First-principles data

crystal; space group; system; measured; method; remark; result
V₆IrGa; Pm3̄, no. 200; -; -; r²SCAN; -; "L* 84; CIE a* -2; CIELAB yellow-blue coordinate b* 2; chroma C* 3"
SnGeSSe₃; P2₁/m, no. 11; -; -; OFR2; -; CBM effective mass 0.41 m₀
thorium molybdate (ThMo₂O₈); P4/mcc, no. 124; (2 0 3)-oriented surface; -; r²SCAN; perhaps lowered by a distortion; E_surf 0.46 J m-2
Ir₂RhNi; I4̄m2, no. 119; -; -; HSE; -; lowest ω_opt(Γ) (< 0 if imaginary) 145.6 1/cm
Ba₂Au₄Ga₃Sn; P4̄m2, no. 115; -; -; r²SCAN; -; density ρ 9.75 g cm⁻³
Si₃(BO₃)₄; I4̄3d, no. 220; -; -; HSE; -; enthalpy of formation -2.68 eV per atom
Ca₂PH; P3̄m1, no. 164; -; -; DFT-LDA; -; calculated VBM–CBM gap 0.50 eV
BaPd₃Zn₂; P6/mmm, no. 191; -; -; r²SCAN; -; "real part of the relative permittivity at 633 nm -0.74; ε_2 at 633 nm 17"
BaLaAu₄(1 0 0) slab; I4̄m2, no. 119; 8.4-Å-thick slab; -; GGA-PBEsol; -; electronic DOS in a window of about ±0.2 eV centered on the Fermi energy 0.548 states/eV per atom
Co6Ge2C; P4/mmm; -; -; r²SCAN; -; "avg. Bader charge (Co) 0.18 e; avg. Bader charge (Ge) 0.00 e; avg. Bader charge (C) -1.09 e"
Ca₃Ag₂Zn₄; C2/m, no. 12; -; -; r²SCAN; -; atomic volume 22.2 Å^3/atom
wurtzite gallium monoarsenide(213̄0) slab; -; terminated by GaAs over GaAs; GaAs (zinc-blende, F-43m): surface energy = 0.86 J/m² ((110) face); r²SCAN; -; E_surf 0.64 J m-2
BiCoF₆; P1̄, no. 2; -; -; r2SCAN+U shifted to the HSE06 gap; -; "long-wavelength index of refraction 1.72; electronic contribution to the dielectric constant 2.95; optical constant n at 589 nm 1.78; optical anisotropy Δn in the long-wavelength limit 0.056; Δn at 589 nm 0.078; constringence 13"
La₃PtIn₁₁; P4/mmm, no. 123; -; -; r²SCAN; metallic, and in good metals electrons carry most of the heat; "bulk-to-shear modulus ratio 1.86; v_l 3.64 km s⁻¹; transverse sound velocity 2.04 km s⁻¹; average sound velocity 2.27 km s⁻¹; θ_Debye 228 K; theoretical minimum κ_L 0.49 W/(m·K)"
LiLaS₂; P2₁/c, no. 14; -; -; r²SCAN; without LO-TO splitting; maximum zone-center phonon frequency (no LO-TO splitting) 454 1/cm
ZrGaAl; Pmma; -; -; GGA-PBEsol; "doubtful: it relaxed to a cell whose proportions differ from the given one's by over 8%; without LO-TO splitting"; maximum zone-center phonon frequency (no LO-TO splitting) 455 1/cm
SrCaCo; C2/m, no. 12; -; -; r2SCAN+rVV10; -; "unsigned quadrupole coupling constant (QCC) of Ca 1.95 MHz; position of the highest-frequency peak in the calcium NQR spectrum 0.375 MHz; principal component of the electric field gradient at the cobalt site -2.82 ×10²¹ V/m²; η of the EFG at Co 0.66; unsigned quadrupole coupling constant (QCC) of Co 28.7 MHz; position of the highest-frequency peak in the cobalt NQR spectrum 5.86 MHz"
Cs₃CuF₆; C2/m, no. 12; -; -; r²SCAN; -; "E above hull 0.0 meV atom⁻¹; crystal binding energy relative to isolated atoms 3.67 eV per atom; density ρ 4.69 g cm⁻³"
Y8CP3S3; R-3m; -; -; r²SCAN; -; "modulus of rigidity 59.0 GPa; elastic modulus (E) 144 GPa; Poisson ratio 0.22; density ρ 4.43 g cm⁻³; bulk modulus (K) 86.7 GPa; universal anisotropic index 0.40"
CsLa2CuSeS3; Cmcm; -; -; HSE; -; calculated VBM–CBM gap 1.85 eV
hexagonal Mn₃Ga; -; at a temperature of 300 K; -; r²SCAN; "metallic, and in good metals electrons carry most of the heat; the lattice part leaves out scattering by electrons, so may be too high"; "lattice thermal conductivity 13 W/(m·K); lattice thermal conductivity κ_pure of isotopically pure material 13 W/(m·K); polycrystalline lattice thermal conductivity (100 nm grain size) 10 W/(m·K); phonon thermal diffusivity 4.6 mm²/s; ρc_v 2.70 MJ/(m³ K); heat-capacity-weighted anharmonic linewidth (% of frequency) 0.76"
LuAs2P; Pm; -; -; PET-OMat-S (machine-learned potential); -; enthalpy of formation -0.69 eV per atom
Ta₂RuPt(1 0 0) slab; I4/mmm, no. 139; 6.1-Å-thick slab; -; r²SCAN; -; vacuum work function 4.67 eV
ZrAsTe; Immm, no. 71; -; -; r²SCAN; -; "elastic stiffness constant C11 141 GPa; elastic stiffness constant C12 22.4 GPa; elastic stiffness constant C13 63.7 GPa; elastic stiffness constant C22 104 GPa; elastic stiffness constant C23 43.9 GPa; elastic stiffness constant C33 134 GPa"